Calculated properties

r²SCAN+U predicts that orthorhombic BaYFe₂O₅ (space group Pmma, #51) has a VB1–VB2 splitting in the spin channel of the VBM of 0.00 eV.
r²SCAN+rVV10 predicts that tetragonal Ba₈Bi₄OF₂ (space group I4/mmm, #139) has a number of electrons in occupied 5p states per Ba atom of 5.9, a mean energy of the filled barium 5p states measured from the valence band edge of -13.72 eV, a number of electrons in occupied 6s states per Bi atom of 1.8, a mean energy of the filled bismuth 6s states measured from the valence band edge of -9.52 eV, a number of electrons in occupied 6p states per Bi atom of 4.9 and a mean energy of the filled bismuth 6p states measured from the valence band edge of -1.01 eV.